With HSE06 + SOC, we obtain for n-type conduction in Ba1 Rh2 Si9 [C2/c, No. 15] a Seebeck coefficient at 600 K (doping 1e+18 per cm³) of 68 μV/K, a Seebeck coefficient at 600 K (doping 1e+19 per cm³) of -246 μV/K, a Seebeck coefficient at 600 K (doping 1e+20 per cm³) of -191 μV/K and a Seebeck coefficient at 600 K (doping 1e+21 per cm³) of -41 μV/K.
Calculations on n-type conduction in Ba1 P10 [Cmc21, No. 36] with r2SCAN + SOC yield a Seebeck coefficient at 600 K (doping 1e+18 per cm³) of -724 μV/K, a Seebeck coefficient at 600 K (doping 1e+19 per cm³) of -526 μV/K, a Seebeck coefficient at 600 K (doping 1e+20 per cm³) of -328 μV/K and a Seebeck coefficient at 600 K (doping 1e+21 per cm³) of -137 μV/K.
With r2SCAN + SOC, we obtain for p-type carriers in Ga2 S2 Se1 [Imm2, No. 44] (remark: The undoped crystal's own electrons and holes change the coefficient by 10 μV/K or more up to 10¹⁸ per cm³ at 900 K, and the second set's often at heavier doping and lower temperature too. Those values hang on the gap, and on giving electrons and holes the same relaxation time. r2SCAN usually makes a gap too narrow. HSE06 gives these bands a gap of 1.66 eV) a Seebeck coefficient at 600 K (doping 1e+18 per cm³) of 652 μV/K, a Seebeck coefficient at 600 K (doping 1e+19 per cm³) of 454 μV/K, a Seebeck coefficient at 600 K (doping 1e+20 per cm³) of 261 μV/K and a Seebeck coefficient at 600 K (doping 1e+21 per cm³) of 98 μV/K.
Calculations on n-type conduction in wurtzite InP [P63mc, No. 186] with HSE06 + SOC yield a Seebeck coefficient at 600 K (doping 1e+18 per cm³) of -289 μV/K and a Seebeck coefficient at 600 K (doping 1e+19 per cm³) of -122 μV/K.
Calculations on n-type conduction in Lu1 Te2 Tl1 [R-3m, No. 166] with r2SCAN + SOC (remark: The undoped crystal's own electrons and holes change the coefficient by 10 μV/K or more up to 10¹⁸ per cm³ at 600 K and up to 10¹⁹ at 900 K, and the second set's often at heavier doping and lower temperature too. Those values hang on the gap, and on giving electrons and holes the same relaxation time. r2SCAN usually makes a gap too narrow. HSE06 gives these bands a gap of 0.79 eV) yield a Seebeck coefficient at 600 K (doping 1e+18 per cm³) of -642 μV/K, a Seebeck coefficient at 600 K (doping 1e+19 per cm³) of -480 μV/K, a Seebeck coefficient at 600 K (doping 1e+20 per cm³) of -284 μV/K and a Seebeck coefficient at 600 K (doping 1e+21 per cm³) of -105 μV/K.
With HSE06 + SOC, we obtain for electrons in Na(C2H5O2N)(NO3) [Cc] a Seebeck coefficient at 600 K (doping 1e+18 per cm³) of -743 μV/K, a Seebeck coefficient at 600 K (doping 1e+19 per cm³) of -545 μV/K, a Seebeck coefficient at 600 K (doping 1e+20 per cm³) of -346 μV/K and a Seebeck coefficient at 600 K (doping 1e+21 per cm³) of -149 μV/K.
With r2SCAN + SOC, we obtain for p-type carriers in β-TaON a Seebeck coefficient at 600 K (doping 1e+18 per cm³) of 784 μV/K, a Seebeck coefficient at 600 K (doping 1e+19 per cm³) of 586 μV/K, a Seebeck coefficient at 600 K (doping 1e+20 per cm³) of 389 μV/K and a Seebeck coefficient at 600 K (doping 1e+21 per cm³) of 207 μV/K.
Calculations on p-type carriers in Bi1 In1 Te1 [Pnma, No. 62] with r2SCAN + SOC (remark: The undoped crystal's own electrons and holes change the coefficient by 10 μV/K or more up to 10¹⁹ per cm³ at 600 K and up to 10²⁰ at 900 K, and the second set's often at heavier doping and lower temperature too. Those values, of which some even have their sign reversed, hang on the gap, and on giving electrons and holes the same relaxation time. r2SCAN usually makes a gap too narrow. HSE06 gives these bands a gap of 0.37 eV) yield a Seebeck coefficient at 600 K (doping 1e+18 per cm³) of -60 μV/K, a Seebeck coefficient at 600 K (doping 1e+19 per cm³) of 262 μV/K, a Seebeck coefficient at 600 K (doping 1e+20 per cm³) of 186 μV/K and a Seebeck coefficient at 600 K (doping 1e+21 per cm³) of 47 μV/K.
With r2SCAN + SOC, we obtain for n-type conduction in Bi4 Pd4 Zr3 [I-42m, No. 121] (remark: The undoped crystal's own electrons and holes change the coefficient by 10 μV/K or more up to 10¹⁸ per cm³ at 600 K and up to 10¹⁹ at 900 K, and the second set's often at heavier doping and lower temperature too. Those values hang on the gap, and on giving electrons and holes the same relaxation time. HSE06 gives these bands a gap of 0.54 eV) a Seebeck coefficient at 600 K (doping 1e+18 per cm³) of -288 μV/K, a Seebeck coefficient at 600 K (doping 1e+19 per cm³) of -310 μV/K, a Seebeck coefficient at 600 K (doping 1e+20 per cm³) of -182 μV/K and a Seebeck coefficient at 600 K (doping 1e+21 per cm³) of -102 μV/K.
With HSE06, we obtain for electrons in Hf7ZrO16 [P-1] a Seebeck coefficient at 600 K (doping 1e+18 per cm³) of -662 μV/K, a Seebeck coefficient at 600 K (doping 1e+19 per cm³) of -464 μV/K, a Seebeck coefficient at 600 K (doping 1e+20 per cm³) of -269 μV/K and a Seebeck coefficient at 600 K (doping 1e+21 per cm³) of -92 μV/K.
Calculations on n-type conduction in ordered Ba0.5Ca0.5CO3 [P21/m, No. 11] with r2SCAN + SOC yield a Seebeck coefficient at 600 K (doping 1e+18 per cm³) of -701 μV/K, a Seebeck coefficient at 600 K (doping 1e+19 per cm³) of -503 μV/K, a Seebeck coefficient at 600 K (doping 1e+20 per cm³) of -307 μV/K and a Seebeck coefficient at 600 K (doping 1e+21 per cm³) of -129 μV/K.
Calculations on holes in CaSn2O5 [P-1] with r2SCAN + SOC yield a Seebeck coefficient at 600 K (doping 1e+18 per cm³) of 811 μV/K, a Seebeck coefficient at 600 K (doping 1e+19 per cm³) of 612 μV/K, a Seebeck coefficient at 600 K (doping 1e+20 per cm³) of 414 μV/K and a Seebeck coefficient at 600 K (doping 1e+21 per cm³) of 217 μV/K.
Calculations on holes in Ag2PdSnF8 [P-1] with HSE06 + SOC (remark: The holes are so heavy that they may hop rather than move in bands, which the calculation assumes) yield a Seebeck coefficient at 600 K (doping 1e+18 per cm³) of 811 μV/K, a Seebeck coefficient at 600 K (doping 1e+19 per cm³) of 612 μV/K, a Seebeck coefficient at 600 K (doping 1e+20 per cm³) of 414 μV/K and a Seebeck coefficient at 600 K (doping 1e+21 per cm³) of 213 μV/K.
With HSE06 + SOC, we obtain for p-type carriers in Ag1 F1 S1 Sr1 [P4/nmm, No. 129] a Seebeck coefficient at 600 K (doping 1e+18 per cm³) of 707 μV/K, a Seebeck coefficient at 600 K (doping 1e+19 per cm³) of 508 μV/K, a Seebeck coefficient at 600 K (doping 1e+20 per cm³) of 310 μV/K and a Seebeck coefficient at 600 K (doping 1e+21 per cm³) of 117 μV/K.
Calculations on n-type conduction in F1 O3 P1 Rb2 [Pnma, No. 62] with r2SCAN + SOC yield a Seebeck coefficient at 600 K (doping 1e+18 per cm³) of -491 μV/K, a Seebeck coefficient at 600 K (doping 1e+19 per cm³) of -295 μV/K and a Seebeck coefficient at 600 K (doping 1e+20 per cm³) of -122 μV/K.
With r2SCAN + SOC, we obtain for p-type carriers in Cu1 F6 Nb1 [Fm-3m, No. 225] (remark: The undoped crystal's own electrons and holes change the coefficient by 10 μV/K or more up to 10¹⁹ per cm³ at 600 K and up to 10²⁰ at 900 K, and the second set's often at heavier doping and lower temperature too. Those values hang on the gap, and on giving electrons and holes the same relaxation time. r2SCAN usually makes a gap too narrow. HSE06 gives these bands a gap of 1.89 eV) a Seebeck coefficient at 600 K (doping 1e+18 per cm³) of 412 μV/K, a Seebeck coefficient at 600 K (doping 1e+19 per cm³) of 494 μV/K, a Seebeck coefficient at 600 K (doping 1e+20 per cm³) of 473 μV/K and a Seebeck coefficient at 600 K (doping 1e+21 per cm³) of 278 μV/K.